First-principles data

tetragonal Ag₆SiO₈Se (I4₁/amd) | r²SCAN | square root of the per-axis mean-square displacement (MSD) of Ag at 0 K: 0.045 angstrom | square root of the per-axis mean-square displacement (MSD) of Si at 0 K: 0.044 angstrom | square root of the per-axis mean-square displacement (MSD) of Se at 0 K: 0.038 angstrom | square root of the per-axis mean-square displacement (MSD) of O at 0 K: 0.063 angstrom
trigonal AlCdIO₆ (P3̄1c) | r²SCAN | square root of the per-axis mean-square displacement (MSD) of Cd at 0 K: 0.037 angstrom | square root of the per-axis mean-square displacement (MSD) of Al at 0 K: 0.044 angstrom | square root of the per-axis mean-square displacement (MSD) of I at 0 K: 0.028 angstrom | square root of the per-axis mean-square displacement (MSD) of O at 0 K: 0.053 angstrom